Simulation summary

Mg3BN3 [P4/mmm] by r2SCAN -> lowest zone-center optical phonon frequency (negative if imaginary) 152.7 1/cm, lattice thermal conductivity at 300 K, averaged over x, y and z 17.11 W/(m·K), in-plane (⊥ c) lattice thermal conductivity at 300 K 19.39 W/(m·K), c-axis lattice thermal conductivity at 300 K 12.55 W/(m·K), mean phonon thermal conductivity κ_ph at 300 K, excluding phonon-isotope scattering 17.63 W/(m·K)
HfZrAl6 [I4mm] by r2SCAN -> main component V_zz of the EFG tensor at Hf -6.02 ×10²¹ V/m², asymmetry parameter η of the Hf EFG tensor 0.00, magnitude of the Hf quadrupole coupling constant 491 MHz, highest pure quadrupole resonance frequency of hafnium 105 MHz, main component V_zz of the EFG tensor at Zr -1.38 ×10²¹ V/m², asymmetry parameter η of the Zr EFG tensor 0.00